VNiSi (vanadium nickel silicide) (F$\bar{4}$3m)
functional: PW91
remark: another spin order may be lower
net magnetic moment: 0.95 μB/formula unit

OPS$_{3}$Tl$_{3}$ (P$\bar{1}$)
functional: r2SCAN meta-GGA
net magnetic moment: 0.00 μB/formula unit

Ta$_{2}$CrN$_{3}$ (tantalum chromium nitride) (P$\bar{6}$2m)
functional: DFT (PBE)
remark: another spin order may be lower
magnetic moment per formula unit: 1.48 μB

MnCrVO6 (P-421m)
functional: r²SCAN+U
net magnetic moment: 0.00 μB per formula unit

K$_{3}$N$_{3}$S (Pnma)
functional: r²SCAN+rVV10
magnetic moment per formula unit: 0.00 μB

La$_{6}$Co$_{13}$Sb (lanthanum cobalt antimonide) (I4/mcm)
functional: r2SCAN meta-GGA
magnetic moment: 20.38 μB/formula unit

Ag$_{4}$FeNi$_{3}$O$_{8}$ (silver iron nickel oxide) (C2/m)
functional: r2SCAN meta-GGA
remark: another spin order may be lower
magnetic moment: 3.28 μB per formula unit

Ca$_{3}$V$_{10}$O$_{25}$ (calcium vanadium oxide) (P1)
functional: r²SCAN+U
magnetic moment: 6.00 μB/formula unit